Simulation summary

Task: estimate the r2SCAN result for CaSe2 [Pa-3, cubic].
Answer: crystallographic density Dx 3.87 g/cm^3, formation energy ΔEcp relative to the most competing phases 88 meV/atom and cohesive energy (E_coh) 3.84 eV/atom